orthorhombic Sc3Cu4Ge4 (space group Immm, #71)
functional: r²SCAN
volume: 15.7 Å3/atom